Calculated properties

r2SCAN+U predicts that barium tantalum molybdenum oxide (Ba3Ta2MoO9) (space group P-3m1) (at 600 K) (remark: metallic, and in good metals electrons carry most of the heat; the lattice part leaves out scattering by electrons, so may be too high) has a lattice thermal conductivity (kL) of 4.2 W/mK, an isotope-pure lattice thermal conductivity (LTC) of 4.2 W/mK, a κph with boundary scattering for 100 nm grains of 3.3 W/mK, a phonon thermal diffusivity Dph of 1.5 mm²/s, a volumetric heat capacity at constant volume of 2.82 MJ/(m³ K) and a heat-capacity-weighted anharmonic linewidth-to-frequency ratio in percent of 2.9.
r2SCAN gives BeGe2N4Zn (space group I-4) (at 600 K) a lattice contribution to the thermal conductivity parallel to a of 19 W/mK, a lattice thermal conductivity κl in the b direction of 19 W/mK and a c-axis lattice thermal conductivity of 23 W/mK.